DFT results

Formula	Symmetry	Functional	Entropy of lattice vibrations at 50 K [J/(mol K)]	Entropy of lattice vibrations at 100 K [J/(mol K)]	Entropy of lattice vibrations at 200 K [J/(mol K)]	Entropy of lattice vibrations at 298 K [J/(mol K)]	Entropy of lattice vibrations at 600 K [J/(mol K)]	Entropy of lattice vibrations at 1000 K [J/(mol K)]	observed
orthorhombic Ba<sub>2</sub>MnS<sub>3</sub>	Pnma	r²SCAN+rVV10	25.2	75.0	156.0	210.6	311.4	387.6	-
triclinic TiV<sub>3</sub>O<sub>8</sub>	P1	r²SCAN+U	6	34	115	192	366	511	-
Cs3GaSe3	P21/c	r²SCAN+rVV10	84.0	170.1	278.6	345.1	465.5	554.4	-
AlSe	P-6m2	r²SCAN+rVV10	7.8	21.0	43.8	60.8	93.6	118.6	-
orthorhombic K<sub>2</sub>AgCaBr<sub>5</sub>	Cmc2<sub>1</sub>	r²SCAN+rVV10	90.9	199.8	339.3	424.8	580.5	694.8	-
rutile IrO<sub>2</sub>	-	r²SCAN	2.1	9.6	28.5	46.2	88.5	123.9	standard entropy = 51 J/(mol K) (tetragonal, 298 K)
Ca2MoO5	C2	r²SCAN	10.4	39.2	103.2	158.4	278.4	375.2	-
molybdenite (MoS<sub>2</sub>)	P6<sub>3</sub>/mmc	r²SCAN+rVV10	3.0	12.9	39.0	61.8	109.2	146.4	standard entropy = 15.1 cal/(mol K) (298 K)